DFT results

formula  space group  system  theory  remark  result
RuZnO4(100)  #82  slab: large  RPBE  relaxed again to a volume 13% larger than its try's  Ead of H using RPBE -0.429 eV
ZrIrZn  Pnma  (210) surface, slab: large  RPBE  -  Ead of H using RPBE -0.426 eV
TlAu2Sb2(20-1)  #12  -  RPBE  relaxed again to a c axis 16% longer than its try's  Ead of H using RPBE 0.58 eV; Ead of S using RPBE 0.13 eV; RPBE adsorption energy difference E_ads(H) − E_ads(S) 0.45 eV
Hf3GaC2  P63/mmc  (0001) surface, slab: large  RPBE  -  Ead of H using RPBE -1.28 eV
Co8Mn(301)  #139  -  RPBE  -  Ead of H using RPBE -0.47 eV; Ead of Cl using RPBE -1.21 eV; RPBE adsorption energy difference E_ads(H) − E_ads(Cl) 0.75 eV
Zn2Ag13  #2  -  RPBE  relaxed again to a volume 8% larger than its try's  Ead of H using RPBE 0.29 eV; OH adsorption energy (RPBE) 0.05 eV